Within r2SCAN+rVV10, Se55As27Ge18 glass (remark: a learned potential made the glass) is found to have a density d of 4.32 g cm⁻³.
ikunolite (Bi4S3) in R-3m was studied in DFT-r2SCAN, where its ρ_calc equals 7.32 g cm⁻³, its energy relative to competing phases equals 38 meV per atom, its cohesive energy per atom equals 2.84 eV/atom and its N(EF) equals 0.09 per eV per atom. In experiments on it, the density is 7.97 g/cm³ (ikunolite, natural mineral, about 8% of S replaced by Se, X-ray cell).